First-principles data

1. monoclinic HfO2 [P21/c, monoclinic]: HSE06+BSE exciton binding energy (lowest direct state) 0.620 eV, lowest dipole-allowed exciton energy 5.141 eV, refractive index at 589 nm including excitonic effects 2.143; vs experiment: HfO2 (monoclinic, P21/c): refractive index 1.88 (film, at 630 nm, sputtered 120 min, 410 nm thick, spectrophotometry)
2. MoW6Al [P4/mmm, tetragonal]: MACE-MPA-0 (machine-learned potential) compression modulus 299 GPa
3. MgCu2In [Fm-3m, cubic], (110) slab, 4.4 Å film: LDA (remark: doubtful) DOS within ~0.2 eV of EF 0.291 states/eV per atom
4. CaAl2Te4 [P4/nbm]: r2SCAN+SOC thermopower S (undoped, T = 900 K) -417 μV/K
5. ZnCoON [P4/nmm, tetragonal]: r2SCAN maximum local spin magnetic moment μ_spin within a sphere 2.60 μ_B
6. amorphous Te0.35Sb0.34Ge0.31: r2SCAN+rVV10 (remark: a learned potential made the glass; its conductivities tend to be high) κ_min (Cahill-Pohl, 300 K) 0.31 W/m·K, Cahill-Pohl minimum thermal conductivity at high temperature 0.31 W/m·K, compressional wave velocity 2.64 km s⁻¹, transverse speed of sound 1.48 km s⁻¹
7. NaLiSn2Br3Cl3 [R3, rhombohedral]: r2SCAN+rVV10 ε(0) 12.5
8. Y4Pd2Zn5 [P2/m, monoclinic]: r2SCAN electric field gradient (EFG) Vzz at palladium nuclei 13.0 ×10²¹ V/m², (Vxx − Vyy)/Vzz at the Pd site 0.54, magnitude of CQ(Pd) 207 MHz, highest NQR transition frequency for Pd 59.0 MHz
9. Na3SeO4F [I4/mcm, tetragonal]: SevenNet-l3i5 (machine-learned potential) softest optical mode frequency at q = 0 (negative if unstable) -99.48 cm-1
10. Pu2OBr3 [C2/m, monoclinic]: r2SCAN+rVV10 abs(m_spin) on Pu (SOC) 4.39 μ_B
11. TiNi5Ga2 [I4/mmm]: r2SCAN unscreened free-carrier plasma energy ħω_p 3.34 eV, smallest principal Drude plasma energy ħω_p 3.18 eV, lowest plasmon energy 15.23 eV, −Re(ε)/Im(ε) at a wavelength of 633 nm 0.09, solar absorptance αs (opaque) 39 %, visible transmittance T_vis at a film thickness of 10 nm 16 %
12. SrAu2(NH3)2 [C2/m, monoclinic]: r2SCAN+rVV10 theoretical band gap with SOC 0.00 eV
13. Ni9GaSn2 [P4/mmm, tetragonal]: r2SCAN (ρλ)_max (worst transport axis) 56.0 ×10⁻¹⁶ Ω m²
14. Sr6Al7O16F [I-42d], (110) surface, ending in O (out of AlO) over half a plane of Al2O4, Al, O, SrO2, Al (out of AlO) and Sr, from the bulk band edges: HSE06 CBM depth below vacuum 1.60 eV
15. CuAu(101) on GaN(11−20) (wurtzite structure): r2SCAN+rVV10 (remark: this method failed its lab check) W_sep 1.50 J m⁻², metal–substrate work of adhesion Wa (not exceeding 2σ_metal) 1.50 J m⁻², angle of contact 86 °
16. NiHf(BO3)2 [Pnn2]: r2SCAN+U calculated density 5.84 g/cm^3, energy above the lowest-energy combination of other phases 171 meV per atom
17. C6H3KN2O4 [Cc, monoclinic]: r2SCAN+rVV10 mh* at 24° from [101] 4.2 m0, b-axis hole mass mh,b 18 m0
18. La2Ir4AlSn3 [P-4m2, tetragonal]: r2SCAN ωp 3.54 eV, Fermi velocity vF (rms) 3.87 ×10⁵ m/s, ρ0 × λ 16.6 ×10⁻¹⁶ Ω m², lowest plasma frequency ωp 2.64 eV, largest principal value of ωp 3.91 eV, resistivity–mean free path product along the best axis 14.1 ×10⁻¹⁶ Ω m²
19. MgNbCo2 [Fm-3m], (110) surface, 6.3 Å film: r2SCAN DOS within ~0.2 eV of EF 0.709 states/eV per atom, spin polarization near the Fermi level -25.16 %, maximum local spin moment 1.404 μ_B
20. C27H20OS2 [P-1]: r2SCAN+D3(BJ) theoretical direct band gap 1.925 eV
21. C15H11FO [Cc, monoclinic]: r2SCAN+rVV10 electron effective mass along the b axis 2.1 m0, electron m* (∥ c) 6.2 m0
22. KW2O5(AsO4) [P212121]: r2SCAN electron effective mass along a 0.65 m0, electron m* (∥ c) 13 m0, electron effective mass along the b axis 40 m0
23. Mg3As2 [Ia-3], Li on Mg's site, in the growth that favours it most: r2SCAN with HSE06 band edges (remark: further charges may be stable) formation energy with the Fermi level at midgap 0.52 eV
24. Sr3Au4In2Ga2 [P-3m1, trigonal]: r2SCAN PDOS(EF) of strontium 4d orbitals per eV per atom of Sr 0.44, PDOS(EF) of gold 5d orbitals per eV per atom of Au 0.093, PDOS(EF) of indium 5s orbitals per eV per atom of In 0.059, PDOS(EF) of indium 5p orbitals per eV per atom of In 0.57, PDOS(EF) of gallium 4s orbitals per eV per atom of Ga 0.032, PDOS(EF) of gallium 4p orbitals per eV per atom of Ga 1.13